Computed values

1. CdMgSSe (R3m): DFT (PBEsol) volume of the conventional unit cell (hexagonal axes) 304.4 Å³, number of formula units Z 3, volume per atom 25.36 Å³
2. BeNa2Se4Sn (I-42m): DFT (PBEsol) unit cell volume (16 atoms) 417.3 Å³
3. Ti5InC4 (R-3m): r2SCAN meta-GGA unit cell volume (hexagonal axes) 362.1 Å³, number of formula units Z 3
4. S (P3121): r2SCAN+D3(BJ) unit cell volume 73.86 Å³, number of atoms in the cell 3
5. EuGa2 (I41/amd): DFT (PBE) volume of the unit cell (12 atoms) 284.4 Å³
6. Au3Al3SeS5 (Cm): r2SCAN meta-GGA unit cell volume 478.7 Å³, number of formula units Z 2
7. Cs2CdO2 (I4/mmm): TM cell volume V 276.6 Å³, number of atoms in the cell 10
8. ZrTe (P-6m2): r2SCAN meta-GGA cell volume 48.52 Å³, number of atoms in the cell 2